DFT results

| Crystal | Space group | Functional | Result |
|---|---|---|---|
| Fe2 Ge1 | Pnma | DFT-r2SCAN | site moments (Ge) -0.10 μB |
| Al1 Ca2 Mn1 O5 | Ima2 | r²SCAN+U | site moments (Mn) 3.36 μB |